Calculated properties

Calculations on the cesium zirconium oxide Cs2ZrO3 (space group Cmcm) with r2SCAN meta-GGA yield a cell volume (24 atoms) of 522.2 Å³. With HSE06+D3, we obtain for Sb2Se3 (space group C2/m) a cell volume (10 atoms) of 270.7 Å³.